Compound & Symmetry & Method & Remark & Result \\
\hline
Y$_{6}$Fe$_{2}$Cu & Immm, orthorhombic & r²SCAN & - & total magnetization per formula unit 0.00 μ_B \\
K$_{2}$TiAs$_{2}$ & Ibam, orthorhombic & r²SCAN & - & net moment per formula unit 0.00 μB \\
La2Co2PbSi & P4mm & PBEsol & another spin order may be lower & total magnetic moment 0.98 μB per formula unit \\
SnAs$_{2}$S$_{5}$ & C2, monoclinic & PBE & - & net moment per formula unit 0.00 μB \\
B2 YZn & - & r²SCAN+rVV10 & - & total magnetic moment 0.00 μB per formula unit \\
gadolinium ditelluride (GdTe$_{2}$) & P4/nmm, tetragonal & N12-SX & other calculations of this phase find no net moment & magnetic moment per formula unit 7.02 μB \\
Hf$_{10}$Tl$_{2}$Ga$_{3}$C$_{6}$ & P-6m2, hexagonal & r²SCAN & - & total magnetization per formula unit 0.00 μ_B \\
gadolinium orthogallate (GdGaO$_{3}$) & R3c, rhombohedral & PBEsol & another spin order may be lower & net moment 7.0 μB/formula unit \\
La2NiCoO6 & R-3 & r²SCAN+U & - & total spin moment 3.0 μB/formula unit \\
Tl$_{2}$ScPuS$_{4}$ & P2/m, monoclinic & r²SCAN+rVV10 & - & total spin moment 0.00 μB/formula unit \\
FePtSi & P63/mmc & LDA & another spin order may be lower & total magnetization per formula unit 2.08 μ_B \\
Cs2ZrCl4F2 & C2/m & rev-vdW-DF2 & - & total magnetic moment 0.00 μB/formula unit \\
K$_{2}$Li$_{2}$SiSe$_{4}$ & P2/c, monoclinic & r²SCAN & - & total spin moment 0.00 μB per formula unit \\
Tl2SrCl4 & I4/mmm & r²SCAN & - & total magnetic moment per formula unit 0.00 μB \\
FrCsMnF$_{5}$ & Pmmm, orthorhombic & HSE06 & - & magnetic moment 0.00 μB/formula unit \\
TaMoO & P4/mmm & r²SCAN & - & magnetic moment per formula unit 0.00 μB \\
orthorhombic palladium disulfide & - & rev-vdW-DF2 & - & total magnetic moment 0.00 μB/formula unit \\
K$_{2}$MnCl$_{4}$Br$_{2}$ & I4/mmm, tetragonal & HSE06 & another spin order may be lower & magnetic moment 3.00 μB/formula unit \\
CuGa5Te8 & P-42m & r²SCAN & - & magnetic moment per formula unit 0.00 μB \\
CdNiPuO6 & C2/c & r²SCAN+U & - & magnetic moment 0.00 μB per formula unit \\
Ca$_{2}$FeTaO$_{6}$ & P4/mmm, tetragonal & HSE06 & doubtful; another spin order may be lower & net magnetic moment 5.0 μB/formula unit \\
La$_{2}$CuIn$_{8}$ & P4/mmm, tetragonal & r²SCAN & - & magnetic moment 0.00 μB/formula unit \\
Rb$_{2}$MnSnS$_{4}$ & I-42m, tetragonal & r²SCAN+rVV10 & - & total magnetic moment 0.00 μB per formula unit \\
Ba2Nd2Cd2H & I4/mmm & r²SCAN+rVV10 & 4f moments left out & total magnetic moment 0.00 μB per formula unit \\
MnZnTe$_{2}$ & R-3m, rhombohedral & PBE & another spin order may be lower & total magnetization per formula unit 4.67 μ_B \\
K$_{3}$Pd$_{4}$Tl$_{4}$ & I-43m, cubic & r²SCAN & - & total magnetic moment per formula unit 0.00 μB \\
ZrRuSe & F-43m & r²SCAN & - & net magnetic moment 0.00 μB/formula unit \\
NaTe$_{4}$ & P-1, triclinic & r²SCAN+rVV10 & - & total spin moment per formula unit 0.00 μB \\
strontium nickel tungstate (Sr$_{2}$NiWO$_{6}$) & P4/mcc, tetragonal & PBEsol & not the ground state & net magnetic moment 1.28 μB/formula unit \\
zinc metagermanate (ZnGeO$_{3}$) & C2/c, monoclinic & r²SCAN & - & magnetic moment per formula unit 0.00 μB \\
SrNi2O2 & I41/amd & r²SCAN & - & magnetic moment per formula unit 2.0 μB \\
K2Ba2GaGe2 & C2/m & r²SCAN & - & net magnetic moment 0.00 μB/formula unit \\